| Formula | Symmetry | Method | Minimum optical phonon frequency ω_min at the Γ point (imaginary modes negative) [cm^-1] |
|---|---|---|---|
| cubic GaAu2Hf | #225 | LDA | 89.84 |